r2SCAN gives BaFeCd2H8 [P-3m1] a mean atomic volume of 11.0 Å³/atom.
r²SCAN+U and HSE06 gives K<sub>2</sub>NaFeO<sub>3</sub> [Cmme, no. 67] a high-frequency dielectric constant of 3.00, an index of refraction (n) of 1.73, an optical birefringence of 0.048, an optical reflectivity at photon energies below E<sub>g</sub> of 0.072, an α<sub>e</sub> of 10.9 Å³ per formula unit and a frequency of the highest polar LO mode of 734 1/cm.
r2SCAN gives Ca<sub>4</sub>Pd<sub>3</sub>Pt [P4/mmm, no. 123] a density of states at the Fermi level of 0.30 per eV per atom.
r²SCAN+rVV10 gives Al(111) on HfO2(101) (tetragonal zirconia structure) an interfacial distance of 2.15 Å.
r2SCAN predicts that BaPt<sub>2</sub>GaSn [P4/nmm, no. 129] has a reflectivity (450 nm) of 42 %, a reflectivity (550 nm) of 57 %, a reflectivity (633 nm) of 63 % and a reflectivity (650 nm) of 64 %.
r2SCAN gives Nb<sub>2</sub>RuPtSn<sub>2</sub> [I-42d, no. 122] a m<sub>e</sub>* of 0.29 m_e.
r²SCAN+D3(BJ)-ATM gives NaSr<sub>2</sub>InBr<sub>6</sub> [R3, no. 146] an average high-frequency dielectric constant of 3.123, a direction-averaged n(0) of 1.767 and an optical anisotropy Δn (n<sub>e</sub> − n<sub>o</sub>) of -0.027.
PBEsol gives InMnVBr<sub>6</sub> [P312, no. 149] (remark: without LO-TO splitting) an ω<sub>max</sub>(Γ) of 240 1/cm.